DFT results

Calculations on Bi2PoTe2 (C2/m) with r2SCAN+rVV10 yield a volume of the unit cell of 711.4 Å³, a number of formula units Z of 4 and a volume per atom of 35.57 Å³. Calculations on WMo2VS8 (Imm2) with LDA yield a volume of the unit cell (24 atoms) of 398.3 Å³. With SevenNet-l3i5 (machine-learned potential), we obtain for Hf3TiC2S2 (P-3m1) a volume of the unit cell of 229.7 Å³ and a number of formula units Z of 2. Calculations on HfTa (Pm-3m) with PBEsol yield a volume of the unit cell of 38.55 Å³, a number of formula units Z of 1 and a volume per atom of 19.28 Å³. With PET-OMat-S (machine-learned potential), we obtain for ordered Mg0.75Zn0.25O (Cmmm) a volume of the unit cell (16 atoms) of 156.5 Å³. With r2SCAN+rVV10, we obtain for CuInAlTe4 (Pmma) a volume of the unit cell of 1744 Å³ and a number of atoms in the cell of 56. Calculations on EuMg2N2 (P-3m1) with r2SCAN yield a volume of the unit cell of 69.40 Å³ and a number of atoms in the cell of 5. Calculations on Au4InSb3 (P-6m2) with r2SCAN+rVV10 yield a volume of the unit cell (8 atoms) of 183.8 Å³ and a volume per atom of 22.98 Å³. With PBE, we obtain for CaRh2 (Fd-3m) a volume of the unit cell of 432.7 Å³ and a number of atoms in the cell of 24. Calculations on ScAlCO (R-3m) with r2SCAN+rVV10 yield a volume of the unit cell (hexagonal axes) of 276.7 Å³, a number of formula units Z of 6 and a volume per atom of 11.53 Å³. Calculations on monoclinic aluminum orthoniobate with LDA yield a volume of the unit cell of 273.6 Å³ and a number of formula units Z of 4. Calculations on BiAlO3 (R3m) with r2SCAN yield a volume of the unit cell (hexagonal axes) of 167.7 Å³ and a number of formula units Z of 3.